DFT results

[SevenNet-0 (machine-learned potential)] BaO₆PdSb (P312, No. 149): unit cell volume (Z = 1) = 145.3 Å³
[GGA-PBEsol] AlGa₆Mg (P4/mmm, No. 123): unit-cell volume = 140.1 Å³, number of formula units Z = 1, volume per atom = 17.51 Å³
[r2SCAN+rVV10] PSSe₃Y (P-1, No. 2): volume of the conventional unit cell (Z = 2) = 313.0 Å³, volume per atom = 26.08 Å³
[GGA-PBEsol] BaBiCu (P6₃/mmc, No. 194): volume of the unit cell = 177.8 Å³, number of atoms in the cell = 6
[SevenNet-l3i5 (machine-learned potential)] MgNY₃ (R-3c, No. 167) (remark: doubtful): cell volume (hexagonal axes, 30 atoms) = 697.0 Å³
[SOGGA] Ga₅InNi₄ (Cm, No. 8): cell volume V = 279.6 Å³, number of formula units Z = 2, volume per atom = 13.98 Å³
[HSEsol] In₁₅RhS₁₆Te₈ (Cm, No. 8): unit cell volume (80 atoms) = 2468 Å³, volume per atom = 30.85 Å³
[LDA] Zn2ZrN2 (P-3m1): unit cell volume = 59.56 Å³, number of formula units Z = 1